Calculated properties

| Crystal | Symmetry | Case | Theory | Remark | Result |
|---|---|---|---|---|---|
| tetragonal Sc4MgHfOs4 | P4/m | - | Meep, on r2SCAN | - | wire-grid ER (365 nm) 41.7 dB; wire-grid pass-axis transmission (365 nm) 62 % |
| zinc blende GeSi | - | gap: HSE06, wavelength: 365, period: 100, width: 30, height: 150 | an index that was given by hand | with an index that was given by hand | wire-grid ER (365 nm) 48.2 dB; wire-grid pass-axis transmission (365 nm) 60 %; Re(ñ) of the film at 365 nm 3.72; film k at 365 nm 2.42 |